Computed values

formula  symmetry  theory  remark  zone-centre longitudinal optic mode frequency [cm⁻¹]
NdVO4  I41/amd  GGA-PBEsol  the highest of several in any direction  940
potassium lead chloride (KPb2Cl5)  P21/c, monoclinic  BLYP  the highest of several in any direction  211